DFT results

CsAgF4 (C2/m) was studied in r2SCAN meta-GGA, where its unit cell volume equals 267.2 Å³, its number of atoms in the cell equals 12 and its volume per atom equals 22.27 Å³.

Within r2SCAN meta-GGA, Zn2GaPN4 (Pmn2_1) is found to have a unit cell volume (Z = 2) of 169.8 Å³.

Within HSE06 hybrid DFT, Ba3Hf2TaNbO12 (Cmmm) is found to have a volume of the unit cell (Z = 4) of 1091 Å³.

Within r2SCAN meta-GGA, Co19Ir5 (P-6m2) is found to have a unit cell volume of 278.6 Å³ and a number of formula units Z of 1.

MgCO3 (Pnma) was studied in SevenNet-l3i5 (machine-learned potential), where its cell volume V (20 atoms) equals 199.4 Å³.

Within PET-MAD-S 1.6 (machine-learned potential), Mg2NF (P-3m1) is found to have a unit cell volume (Z = 1) of 46.36 Å³.

Within DFT (PBE), Ti4CdSnC2 (P-6m2) is found to have a cell volume (8 atoms) of 120.9 Å³.

VReCl6 (Pmn2_1) was studied in r2SCAN+U, where its cell volume (16 atoms) equals 417.9 Å³.

TaMo2Pt (Ama2) was studied in PET-MAD-S 1.6 (machine-learned potential), where its unit cell volume equals 256.2 Å³, its number of atoms in the cell equals 16 and its volume per atom equals 16.01 Å³.

CaHfNi2 (P4/mmm) was studied in DFT (PBEsol), where its cell volume (Z = 1) equals 69.95 Å³ and its volume per atom equals 17.49 Å³.

Within HSE06 hybrid DFT, Ag2Zn2AlGaTe6 (P1) is found to have a conventional cell volume (12 atoms) of 363.5 Å³ and a volume per atom of 30.29 Å³.

Within r2SCAN meta-GGA, GdNi2Ge2 (I4/mmm) is found to have a cell volume (10 atoms) of 161.1 Å³ and a volume per atom of 16.11 Å³.

Within DFT (PBEsol), BaCuAs (I41md) is found to have a cell volume V (Z = 4) of 286.5 Å³.

Within r2SCAN meta-GGA, half-Heusler TiRuSb (F-43m) is found to have a unit cell volume (Z = 4) of 229.9 Å³.

RbPt (Cmcm) was studied in r2SCAN+rVV10, where its volume of the conventional unit cell equals 263.2 Å³ and its number of formula units Z equals 4.

LaRuSi (P4/nmm) was studied in r2SCAN meta-GGA, where its unit cell volume (Z = 2) equals 129.7 Å³.

InSiS3 (C2/m) was studied in DFT-LDA, where its unit cell volume (20 atoms) equals 417.6 Å³.

Within MACE-MPA-0 (machine-learned potential), cuprite Cu2O is found to have a unit cell volume of 79.05 Å³ and a number of atoms in the cell of 6.

Sc2WO6 (P321) was studied in r2SCANh, where its cell volume (Z = 3) equals 313.7 Å³ and its volume per atom equals 11.62 Å³.

RbInHfO4 (P2_1/m) was studied in r2SCAN meta-GGA, where its cell volume (14 atoms) equals 243.7 Å³.

Within r2SCAN+rVV10, WRu2 (P21/m) is found to have a cell volume V of 170.3 Å³, a number of formula units Z of 4 and a volume per atom of 14.19 Å³.

Within r2SCAN meta-GGA, Cr4MgGa (P4/nmm) (remark: not the ground state; doubtful: the cells may be in different spin or electronic states, so their differences needn't come from the stated change) is found to have a conventional cell volume (Z = 2) of 167.1 Å³.

Within MS1, HfMoSi4C6 (Pmm2) is found to have a conventional cell volume of 139.7 Å³ and a number of formula units Z of 1.

Within HSE06 hybrid DFT, CsScS2 (C2/c) is found to have a conventional cell volume (Z = 4) of 597.8 Å³ and a volume per atom of 37.36 Å³.

Na2RaSn (Pmmn) was studied in r2SCAN meta-GGA, where its volume of the conventional unit cell equals 302.1 Å³, its number of atoms in the cell equals 8 and its volume per atom equals 37.76 Å³.

Within r2SCAN+rVV10, Zr5Sn3 (P6_3/mcm) is found to have a cell volume (Z = 2) of 361.0 Å³.

Within PBE+D3(BJ), TiSnS4 (P3m1) is found to have a volume of the unit cell of 123.8 Å³ and a number of atoms in the cell of 6.

ScPt5Sb (P4/mmm) was studied in HSE06 hybrid DFT, where its volume of the unit cell (Z = 1) equals 120.1 Å³.

Ta4Co7RuAl4 (P-43m) was studied in r2SCAN meta-GGA, where its volume of the conventional unit cell equals 211.6 Å³ and its number of formula units Z equals 1.

Within r2SCAN meta-GGA, Nd2W2C3 (C2/m) is found to have a volume of the conventional unit cell of 222.7 Å³ and a number of formula units Z of 2.

Ti5Co6Zn (Immm) was studied in r2SCAN meta-GGA, where its unit-cell volume equals 311.0 Å³ and its number of formula units Z equals 2.

Within DFT (PBEsol), Ba2Sr2Zn (I4/mmm) is found to have a unit-cell volume (10 atoms) of 448.8 Å³.